DFT results

Compound  Space group  Theory  Average volume per atom [Å³/atom]
orthorhombic Ga5P3Se3  Pmm2, no. 25  DFT (r2SCAN)  22